Calculated properties

BeLiN (P2_13)
functional: PBE
cell volume V: 93.72 Å³
number of atoms in the cell: 12

NiRuSc2 (P4/mmm)
functional: PET-OMat-S (machine-learned potential)
volume of the conventional unit cell: 64.88 Å³
number of atoms in the cell: 4

Cr2S3O12 (R-3)
functional: vdW-DF-cx
conventional cell volume (hexagonal axes, Z = 6): 1255 Å³

TiPbO3 (R3m)
functional: BLYP
volume of the unit cell (hexagonal axes, Z = 3): 203.4 Å³
volume per atom: 13.56 Å³